formula & method & highest vibration at Γ, without the longitudinal shift [cm⁻¹] & scattering efficiency of the strongest Raman line between 120 and 400 cm⁻¹ [10⁻⁹ per cm and steradian] & share of the strongest Raman line between 120 and 400 cm⁻¹ in the spectrum's area [%] & scattering efficiency of all the Raman lines between 120 and 400 cm⁻¹, longitudinal ones aside [10⁻⁹ per cm and steradian] \\
\hline
perovskite GaSmO$_3$ & r2SCAN & 686 & 28.3 & 15 & 140.7 \\